a-Ge0.27As0.38Se0.35; r²SCAN+rVV10 (remark: a learned potential made the glass); dielectric constant (electronic part): 10.2; static dielectric constant κ: 14.0
amorphous Si52Al48 oxynitride with 16% N; r²SCAN+rVV10 (remark: a learned potential made the glass); dielectric constant (electronic part): 2.76; static dielectric constant κ: 7.06
a-Si0.66Ca0.34O1.66; r²SCAN+rVV10 (remark: a learned potential made the glass); dielectric constant (electronic part): 2.53; static dielectric constant κ: 7.96
a-La0.5Nb0.19Hf0.17Bi0.14O1.775; r²SCAN+rVV10 (remark: a learned potential made the glass); dielectric constant (electronic part): 4.41; static dielectric constant κ: 24.8
a-Al0.76Mg0.24O1.38; r²SCAN+rVV10 (remark: a learned potential made the glass); dielectric constant (electronic part): 2.77; static dielectric constant κ: 8.49
a-SiAlCaOxNy (Si:Al:Ca = 60:23:17, O:N = 41:59); r²SCAN+rVV10 (remark: a learned potential made the glass); dielectric constant (electronic part): 3.45; static dielectric constant κ: 9.18
a-In0.74Zn0.26O1.37; r²SCAN+rVV10 (remark: a learned potential made the glass); dielectric constant (electronic part): 4.55; static dielectric constant κ: 16.1
a-AlSiOxNy (Al:Si = 72:28, O:N = 60:40); r²SCAN+rVV10 (remark: a learned potential made the glass); dielectric constant (electronic part): 3.34; static dielectric constant κ: 8.42
amorphous Hf51Ti39Zr10 oxide; r²SCAN+rVV10 (remark: a learned potential made the glass); dielectric constant (electronic part): 4.74; static dielectric constant κ: 22.4
a-Al0.5Sr0.32Ti0.18O1.43; r²SCAN+rVV10 (remark: a learned potential made the glass); dielectric constant (electronic part): 3.08; static dielectric constant κ: 11.8
amorphous P5Se51S44; r²SCAN+rVV10 (remark: a learned potential made the glass); dielectric constant (electronic part): 5.88; static dielectric constant κ: 7.29
a-Nb0.7Si0.22Ta0.08O2.39; r²SCAN+rVV10 (remark: a learned potential made the glass; the cells have voids); dielectric constant (electronic part): 3.94; static dielectric constant κ: 19.6
glassy Hf₂₅.₈Ta₆.₅O₆₇.₇; r²SCAN+rVV10 (remark: a learned potential made the glass); dielectric constant (electronic part): 4.37; static dielectric constant κ: 19.7